Simulation summary

Crystal	Symmetry	Method	Remark	Result
MnFeCo16	C2/m	HSE06 hybrid DFT	another spin order may be lower	magnetic moment 36.98 μB/formula unit
β-cadmium diphosphide	P43212	r2SCAN meta-GGA	-	magnetic moment per formula unit 0.00 μB
In7Si2	P4/mmm	r2SCAN meta-GGA	-	net moment 0.00 μB/formula unit
ZnTeO4	Cmmm	r2SCAN meta-GGA	-	net moment 0.00 μB per formula unit
LiMnRuAs	Cmme	r2SCAN meta-GGA	-	magnetic moment 3.30 μB/formula unit
SrLa8Ir4	C2/m	r2SCAN meta-GGA	-	magnetic moment 0.00 μB per formula unit
Mg3ZnO4	I4/mmm	r2SCAN+rVV10	-	net moment 0.00 μB/formula unit
PrMo2Si2C	P4/mmm	r2SCAN meta-GGA	4f moments left out	net magnetic moment 0.00 μB per formula unit